Compound  Space group  Method  net magnetic moment [μB per formula unit]
La3Al  Pm-3m, cubic  r2SCAN  0.00